r2SCAN+rVV10 run on BeLiBO3 in P-1 finished: interband spacing to the next-higher band at the electron band edge = 0.67 eV, smallest energy separation to the next band among states near the valence band maximum = 0.13 eV, hole effective mass in the lightest direction = 2.67 m₀, maximum eigenvalue of the hole effective-mass tensor = 15.22 m₀, energy separation between the VBM and the opposite-spin valence band edge = 0.00 eV, energy separation between the highest and second-highest valence bands at the VBM k-point = 0.41 eV
r2SCAN+rVV10 run on CdOHCl in P63mc finished: interband spacing to the next-higher band at the electron band edge = 2.24 eV, smallest energy separation to the next band among states near the valence band maximum = 0.00 eV, hole effective mass in the lightest direction = 1.84 m₀, maximum eigenvalue of the hole effective-mass tensor = 3.30 m₀, energy separation between the VBM and the opposite-spin valence band edge = 0.00 eV, energy separation between the highest and second-highest valence bands at the VBM k-point = 0.00 eV